At the r²SCAN level, BaGa2SSe3 (Ama2) shows a total spin moment of 0.00 μB/formula unit.

At the PBE level, cryolite-type Na3YBr6 (P21/c) shows a total spin moment of 0.00 μB/formula unit.

At the r²SCAN level, LiGdHfO4 (Pnma) (remark: the magnetic order is undecided) shows a total spin moment of 0.00 μB/formula unit.

At the PBEsol+SOC level, Rb2FeH4 (rubidium iron hydride) (I4/mmm) (remark: another spin order may be lower) shows a total spin moment of 2.00 μB/formula unit.

According to HSE06, BrInS (Pmmn) has a total spin moment of 0.00 μB/formula unit.

At the r²SCAN level, Dy3GaO6 (dysprosium gallium oxide) (Cmc21) (remark: 4f moments left out) shows a total spin moment of 0.00 μB/formula unit.

According to r²SCAN, KN11Si2Sr2V4 (P4bm) has a total spin moment of 0.00 μB/formula unit.

At the r²SCAN level, Lu2TiO5 (lutetium titanium oxide) (Cmcm) shows a total spin moment of 0.00 μB/formula unit.

According to r²SCAN, SbP2O7 (P21/c) has a total spin moment of 0.00 μB/formula unit.

At the rVV10 level, CoFeO3 (R3c) shows a total spin moment of 0.00 μB/formula unit.

At the r²SCAN level, TiSiTe3 (P-1) shows a total spin moment of 0.00 μB/formula unit.

At the r²SCAN+U level, ZnMnF5 (zinc manganese fluoride) (C2/c) shows a total spin moment of 0.00 μB/formula unit.